Computed values

Task: estimate the r2SCAN+rVV10 shifted to the HSE06 gap result for K8P2S (space group Immm).
Answer: calculated energy difference ΔE (absorption onset minus band gap) 0.21 eV, threshold energy for direct absorption of 10 per micrometer 2.38 eV, linear absorption coefficient (direct transitions, 589 nm) 6.8 per μm and theoretical maximum power conversion efficiency of a 0.5 μm thick solar cell from direct absorption 27.3 %

Task: estimate the r²SCAN result for InCu4P10 (space group R3m).
Answer: electric field gradient (EFG) Vzz at indium nuclei -5.37 ×10²¹ V/m², electric field gradient asymmetry η at the indium nucleus 0.00, In quadrupolar coupling constant CQ (absolute value) 100 MHz and highest zero-field quadrupole resonance frequency of the In nuclei 16.7 MHz

Q: What does BEEF-vdW give for a CoRuTi2Si2(100) slab (space group Pmn2_1) (3.8 Å film)?
A: The density of states within about 0.2 eV of the Fermi energy is 0.844 states/eV per atom.

Task: estimate the r²SCAN result for Ga5RhSc3 (space group Amm2).
Answer: bulk elastic modulus 102 GPa

Q: What does r²SCAN give for Ge3P4 (space group P-43m)?
A: The mean onsite force constant of the germanium atoms is 198 N/m and the mean onsite force constant of the phosphorus atoms is 161 N/m.

Q: What does r²SCAN give for Hf16N15 (space group Im-3m)?
A: The volume per atom is 11.9 Å³ per atom.

Task: estimate the PBEsol result for a NiCo4Ru(010) slab (space group Amm2) (6.3 Å film).
Answer: surface energy 3.03 J/m²

Q: What does r²SCAN give for Ga2AgSc (space group Pnma)?
A: The calculated band gap is 0.00 eV.